Computed values

In2SBr (C2/m, no. 12) / r²SCAN / non-SOC r2SCAN band gap 1.44 eV
ThCs2F6 (Immm, no. 71) / r²SCAN / non-SOC r2SCAN band gap 7.28 eV
C9H14F5PSe (P-1, no. 2) / r²SCAN / non-SOC r2SCAN band gap 3.11 eV
C9H4Cl3IO (P-1, no. 2) / r²SCAN / non-SOC r2SCAN band gap 3.57 eV
TaAsPCl13 (Cmc21, no. 36) / r²SCAN / non-SOC r2SCAN band gap 3.20 eV
PdCaBaO3 (C2/m, no. 12) / r²SCAN / non-SOC r2SCAN band gap 0.70 eV
SrBaOTe (Cmcm, no. 63) / r²SCAN / non-SOC r2SCAN band gap 2.61 eV
AlGaBr4 (Pnna, no. 52) / r²SCAN / non-SOC r2SCAN band gap 4.16 eV
In3Y2LaTe6 (C2/m, no. 12) / r²SCAN / non-SOC r2SCAN band gap 0.22 eV
ZnCaKBr5 (C2/c, no. 15) / r²SCAN / non-SOC r2SCAN band gap 4.42 eV
ScMgCuSe3 (Cmcm, no. 63) / r²SCAN / non-SOC r2SCAN band gap 0.90 eV
C15H16INO (P-1, no. 2) / r²SCAN / non-SOC r2SCAN band gap 1.84 eV
TlScSnF6 (P3) / r²SCAN / non-SOC r2SCAN band gap 4.90 eV
Li2B2S7 (C2/c) / r²SCAN / non-SOC r2SCAN band gap 2.42 eV
C16H12Br2N4O (Fdd2, no. 43) / r²SCAN / non-SOC r2SCAN band gap 3.07 eV